Simulation summary

When cubic WThN₃ in Pm3̄m is calculated with HSE06, intrinsic part, bands filled at 300 K, the HSE06 SHC is -197 ħ/e S/cm and the HSE06 intrinsic SHC for a spin current polarized along its flow direction is 0 ħ/e S/cm.